Calculated properties

Task: estimate the DFT-LDA result for Tl2FBr (P4/mmm).
Answer: conventional cell volume 111.9 Å³ and number of atoms in the cell 4

Task: estimate the r2SCAN meta-GGA result for MgPd5Al2 (Fmmm).
Answer: conventional cell volume (Z = 4) 471.2 Å³

Q: What does DFT (PBE) give for ordered GeTe0.25Se0.75 (R3m)?
A: The conventional cell volume (hexagonal axes, 24 atoms) is 601.1 Å³ and the volume per atom is 25.05 Å³.

Q: What does DFT (PBEsol) give for Pd5In (Cmmm)?
A: The conventional cell volume is 182.8 Å³ and the number of formula units Z is 2.

Task: estimate the r2SCAN meta-GGA result for InAl3N3Sb (Cm).
Answer: conventional cell volume 256.4 Å³ and number of formula units Z 2

Q: What does r2SCAN+rVV10 give for HfNi4As4 (P21/m)?
A: The conventional cell volume (Z = 2) is 261.7 Å³.

Q: What does rev-vdW-DF2 give for CuMoSe3Te (Pm)?
A: The conventional cell volume (6 atoms) is 130.7 Å³.

Task: estimate the LDA+U result for Cs2TlCrF6 (Fm-3m).
Answer: conventional cell volume 712.5 Å³ and number of formula units Z 4

Q: What does r2SCAN+rVV10 give for ZnNi3S4 (Pca21)?
A: The conventional cell volume (64 atoms) is 1015 Å³ and the volume per atom is 15.86 Å³.

Task: estimate the SevenNet-l3i5 (machine-learned potential) result for KSnAs (P63/mmc).
Answer: conventional cell volume 215.1 Å³, number of atoms in the cell 6 and volume per atom 35.85 Å³

Q: What does HSE06 hybrid DFT give for Bi3ScMo2O12 (C2/c)?
A: The conventional cell volume (72 atoms) is 1032 Å³.

Task: estimate the DFT (PBE) result for Rb2ReF6 (P-3m1).
Answer: conventional cell volume (Z = 1) 161.5 Å³

Task: estimate the r2SCAN meta-GGA result for B20 CrGe (P213) (remark: doubtful).
Answer: conventional cell volume 111.2 Å³, number of formula units Z 4 and volume per atom 13.90 Å³

Q: What does EAM (force field) give for CoPt3Al4 (R3)?
A: The conventional cell volume (hexagonal axes, 24 atoms) is 355.3 Å³ and the volume per atom is 14.80 Å³.

Task: estimate the r2SCAN meta-GGA result for Ca8IrGa2 (C2/m).
Answer: conventional cell volume 645.3 Å³ and number of atoms in the cell 22

Q: What does r2SCAN meta-GGA give for Rb2GaNp3O12 (R-3m)?
A: The conventional cell volume (hexagonal axes, 54 atoms) is 918.5 Å³.

Task: estimate the r2SCAN+rVV10 result for Pb2CuF6 (P21/c).
Answer: conventional cell volume (18 atoms) 245.2 Å³

Task: estimate the r2SCAN meta-GGA result for Sc4Rh7Ge6 (Im-3m).
Answer: conventional cell volume (34 atoms) 535.8 Å³

Task: estimate the EAM (force field) result for AlMo5W3 (Imm2).
Answer: conventional cell volume 287.1 Å³ and number of atoms in the cell 18

Task: estimate the r2SCAN meta-GGA result for Lu3Sb2Se (P-3m1).
Answer: conventional cell volume (6 atoms) 156.2 Å³ and volume per atom 26.03 Å³

Q: What does HSE06 hybrid DFT give for ordered CaSnSe0.5S1.5 (I4/mmm)?
A: The conventional cell volume is 394.2 Å³ and the number of atoms in the cell is 16.

Task: estimate the MACE-MPA-0 (machine-learned potential) result for MnPd2Au3Ni6 (Pmm2).
Answer: conventional cell volume (12 atoms) 166.4 Å³ and volume per atom 13.87 Å³

Q: What does DFT-LDA give for Ag2CuGaF6 (C2/m)?
A: The conventional cell volume is 249.1 Å³ and the number of atoms in the cell is 20.

Q: What does PET-OMAD-S (machine-learned potential) give for Mg2PBr (P-6m2)?
A: The conventional cell volume is 96.78 Å³ and the number of atoms in the cell is 4.

Task: estimate the r2SCAN meta-GGA result for Ho2NiGe6 (Amm2).
Answer: conventional cell volume 338.8 Å³ and number of atoms in the cell 18

Task: estimate the optB86b-vdW result for CaIrSn2 (Cmcm).
Answer: conventional cell volume 354.2 Å³, number of atoms in the cell 16 and volume per atom 22.14 Å³

Task: estimate the r2SCAN+U result for Ti2V2O7 (C2/m).
Answer: conventional cell volume (Z = 2) 266.6 Å³

Task: estimate the r2SCAN+rVV10 result for C10H11NO2 (P21).
Answer: conventional cell volume 413.3 Å³ and number of formula units Z 2

Task: estimate the r2SCAN meta-GGA result for Ti2GeO6 (Ibam).
Answer: conventional cell volume 620.3 Å³ and number of atoms in the cell 36

Task: estimate the PET-OMAD-S (machine-learned potential) result for SnGe (P63/mmc).
Answer: conventional cell volume (4 atoms) 94.33 Å³

Q: What does PBE+D3(BJ) give for ordered HgTe0.75Se0.25 (P-43m)?
A: The conventional cell volume is 269.4 Å³ and the number of atoms in the cell is 8.

Q: What does AM05 give for PtGaGe (F-43m)?
A: The conventional cell volume is 210.5 Å³ and the number of formula units Z is 4.